compound  symmetry  functional  result
KFe4O8  I4/m  r²SCAN  volume of the conventional unit cell 280.8 Å³; number of atoms in the cell 26; volume per atom 10.80 Å³
LuSbO4  P21/c  r²SCAN  volume of the conventional unit cell (24 atoms) 291.5 Å³
MnAl2F9  Cmcm  PBE+U  volume of the conventional unit cell 654.2 Å³; number of formula units Z 4; volume per atom 13.63 Å³
La2PbHfO6  R3  SevenNet-0 (machine-learned potential)  volume of the conventional unit cell (hexagonal axes, Z = 3) 502.8 Å³